When Mg₄In₃Al (space group P4/mmm, #123) is calculated with r2SCAN meta-GGA, the unscreened Drude plasma frequency ħω_p is 9.15 eV, the smallest principal Drude plasma energy ħω_p is 8.39 eV, the lowest plasmon energy is 11.92 eV, the plasmonic quality factor −ε_1/ε_2 at 633 nm is 0.72, the solar-weighted absorptance of an optically thick sample is 13 % and the T_lum (film thickness 10 nm) is 13 %.
We ran HSE06 hybrid DFT on Sn₂VF₆ (space group C2/m, #12) and found that its computed bandgap in the monolayer limit is 2.46 eV.
When Ga₇P₂Sb₅ (space group R3m, #160) is calculated with PET-MAD-S 1.6+D3(BJ) (machine-learned potential) (remark: without LO-TO splitting), the highest-frequency Γ mode without LO–TO splitting is 359 cm⁻¹.
We ran r2SCAN meta-GGA on RbYTe₂ (space group P6₃/mmc, #194) and found that its lowest optical phonon frequency at Γ (imaginary shown as negative) is 29.27 cm⁻¹, its orientation-averaged phonon thermal conductivity at 300 K is 2.443 W m⁻¹ K⁻¹, its lattice thermal conductivity perpendicular to the c axis at 300 K is 2.900 W m⁻¹ K⁻¹, its lattice thermal conductivity in the c direction at 300 K is 1.529 W m⁻¹ K⁻¹ and its average lattice thermal conductivity of the isotopically pure crystal at 300 K is 2.469 W m⁻¹ K⁻¹.
When Y₂HfO₅ (space group C2/c, #15) is calculated with PBE0+SOC, the computed band gap is 6.99 eV.
We ran r2SCAN meta-GGA on NbVMn₂ (space group Fm3̄m, #225) and found that its modulus of rigidity (G) is 59.5 GPa, its elastic modulus (E) is 149 GPa, its transverse contraction ratio is 0.25, its ρ_calc is 7.37 g/cc, its bulk modulus is 98.4 GPa and its Ranganathan–Ostoja-Starzewski anisotropy index is 0.02.
We ran r²SCAN+rVV10 with HSE06 band edges on Cl on O's site in MoO3-II (space group P21/m) (site 2e at 0.23 0.25 0.45, in equilibrium with the phases into which the crystal would decompose) (remark: further charges may be stable) and found that its energy of formation for net charge +1 with the electron chemical potential at the VBM is -0.32 eV and its energy of formation for net charge 0 with the electron chemical potential at the VBM is 1.83 eV.
When Sb vacancy in Sb2S3 (space group C2/m) (site 4i at 0.25 0 0.68) is calculated with HSE06 hybrid DFT (remark: further charges may be stable), the (+/3-) transition level above the valence band is 0.80 eV and the (+/3-) transition level below the conduction band is 0.97 eV.
We ran r2SCAN meta-GGA on Ag₂AlBSe₄ (space group I4̄, #82) and found that its conduction-band effective mass is 0.17 mₑ.
When Ba₂BiTe₄ (space group C2/m, #12) is calculated with r²SCAN+rVV10 (remark: elastically unstable), the single-crystal elastic constant C44 is 17.8 GPa, the single-crystal elastic constant C55 is 20.4 GPa, the single-crystal elastic constant C66 is 1.1 GPa, the single-crystal elastic constant C15 is -3.2 GPa, the single-crystal elastic constant C25 is -1.3 GPa and the single-crystal elastic constant C35 is -8.0 GPa.
When Sn(CH₃)₂(SCN)₂ (space group Pmmn, #59) is calculated with r²SCAN+rVV10, the electron effective mass m_n* (density of states) is 1.8 mₑ, the conduction band effective density of states N_c at 300 K is 6.2e+19 cm^-3, the gap to the next-higher conduction band is 0.00 eV, the hole effective mass is 3.9 mₑ, the DOS effective mass m*_DOS (holes) is 11 mₑ and the effective density of states for holes at T = 300 K is 8.9e+20 cm^-3.
When SrHoIO₆ (space group P3̄1c, #163) is calculated with r2SCAN meta-GGA, the effective mass of electrons in the (001) plane is 0.64 mₑ and the c-axis electron effective mass is 0.91 mₑ.
When NbCuSi (space group Pnma) is calculated with r2SCAN meta-GGA, the plasma energy ħω_p is 2.02 eV, the Fermi-surface rms average of v_F is 4.58 ×10⁵ m/s, the resistivity–mean free path product (ρλ) is 57.5 ×10⁻¹⁶ Ω m², the plasma frequency along the direction where it is lowest is 1.84 eV, the largest principal plasma frequency is 2.19 eV and the ρ × λ (best axis) is 50.8 ×10⁻¹⁶ Ω m².
We ran r²SCAN+U on Ca₂CrVO₆ (space group P2₁/c, #14) and found that its modulus of rigidity (G) is 107 GPa, its elastic modulus (E) is 271 GPa, its transverse contraction ratio is 0.26, its ρ_calc is 4.36 g/cc, its bulk modulus is 191 GPa and its Ranganathan–Ostoja-Starzewski anisotropy index is 0.07.
When Na4Pt3 (space group P6/mmm) is calculated with r2SCAN meta-GGA, the average Bader volume per Na atom is 10.2 Å3 and the average Bader volume per Pt atom is 31.1 Å3.
When Rb2UOS3 (space group Immm) is calculated with r²SCAN+rVV10, the conduction-band effective mass is 6.60 mₑ.
We ran PET-OMat-S (machine-learned potential) on Ba₂NbS₂Se₂ (space group I4/mmm, #139) and found that its Hill-averaged shear modulus G_H is 27.32 GPa, its polycrystalline Young's modulus (Hill) is 70.01 GPa, its elastic modulus C11 is 114.7 GPa, its elastic modulus C12 is 36.09 GPa, its elastic modulus C13 is 25.77 GPa and its elastic modulus C33 is 83.30 GPa.
When Au₆In₂Sb (space group P3̄m1, #164) is calculated with r2SCAN meta-GGA, the maximum ρλ over the transport axes is 16.9 ×10⁻¹⁶ Ω m².
When amorphous Zr₅₄Ni₄₆ (at.%) is calculated with r2SCAN meta-GGA (remark: a learned potential made the glass), the Kubo-Greenwood dc resistivity at T = 300 K is 173 micro-ohm cm.
We ran r2SCAN meta-GGA on FeB-type hafnium monosilicide (space group Pnma, #62) and found that its frequency of the highest phonon mode is 420 cm⁻¹, its ⟨ω_ph⟩ is 237 cm⁻¹, its Debye temperature from the mean phonon frequency is 454 K, its widest gap in the phonon density of states is 139 cm⁻¹, its E_ZPE is 44.0 meV per atom and its c_V(298 K) is 0.213 J g⁻¹ K⁻¹.
We ran GW (G0W0 from r²SCAN) on Na₂InAlS₄ (space group I4̄, #82) and found that its computed band gap is 4.48 eV.
When CaLa₂Zn₄Si₄ (space group Immm, #71) is calculated with r2SCAN meta-GGA, the mean interband ε″ (800–2500 nm) is 21.
When Sr₂GeO₄ (strontium orthogermanate) (space group Ama2, #40) is calculated with r2SCAN meta-GGA, the ∂E_g/∂p is 37.8 meV/GPa, the computed band gap volume deformation potential is -2.84 eV, the computed direct-gap volume deformation potential a_V is -2.84 eV and the bulk modulus is 75.3 GPa.
When LaCo₂Cu₃ (space group Cmmm, #65) is calculated with r2SCAN meta-GGA, the mean atomic volume is 15.1 Å3/atom.